IrSbAs (P21/c) was studied in DFT-r2SCAN, where its unit cell volume equals 238.9 Å³ and its number of formula units Z equals 4.

Within HSE12s, Cs3AgTe (P63/m) is found to have a unit cell volume (10 atoms) of 505.7 Å³.

SbB2N3 (Fmm2) was studied in DFT (LDA), where its unit cell volume equals 262.4 Å³ and its number of formula units Z equals 4.

Within PET-MAD-S 1.6+D3(BJ) (machine-learned potential), hexagonal GaTlSeTe (#187) is found to have a unit cell volume of 244.0 Å³ and a number of formula units Z of 2.

Within r2SCAN+rVV10, Sr2SbI (R-3m) is found to have a unit cell volume (hexagonal axes, 12 atoms) of 471.5 Å³.

Within BLYP, Nd10OSe14 (I41/acd) is found to have a unit cell volume of 5508 Å³ and a number of atoms in the cell of 200.

Within DFT-r2SCAN, tetragonal Ni₂MgLa₃ (#123) is found to have a unit cell volume (6 atoms) of 151.7 Å³.

Within DFT-PBEsol, trigonal GaB₃N₂As₂ (#156) is found to have a unit cell volume (8 atoms) of 89.38 Å³ and a volume per atom of 11.17 Å³.